Calculated properties

- B2 CuZn: MACE-MPA-0 (machine-learned potential) volume of the unit cell (2 atoms) 26.03 Å³
- TaCr2MoN4 in Pmm2: PBEsol volume of the conventional unit cell (Z = 1) 73.05 Å³, volume per atom 9.132 Å³
- zincblende ScP: r2SCAN+rVV10 unit cell volume (Z = 4) 206.1 Å³, volume per atom 25.76 Å³
- zinc-blende CdS in F-43m: r2SCAN+rVV10 cell volume (8 atoms) 201.5 Å³, volume per atom 25.18 Å³
- MgScAlO4 in C2/m: HSE06 conventional cell volume 299.6 Å³, number of atoms in the cell 28
- TlCuSe2 in I-42d: r2SCAN+D4 unit-cell volume 405.8 Å³, number of atoms in the cell 16
- KInTe2 in I4/mcm: r2SCAN+rVV10 cell volume V (Z = 4) 542.4 Å³
- B19′ NiTi: r2SCAN volume of the conventional unit cell (4 atoms) 54.08 Å³
- In2GaAlAs4 in P-4m2: PBE volume of the unit cell 211.7 Å³, number of atoms in the cell 8
- NdRhAl4Si2 in P4/mmm: PBE unit cell volume 144.8 Å³, number of formula units Z 1, volume per atom 18.10 Å³
- Nb7Mo in P-6m2: r2SCAN volume of the conventional unit cell (Z = 1) 145.6 Å³
- AgIrS2 in P2_1/m: r2SCAN unit cell volume (8 atoms) 156.9 Å³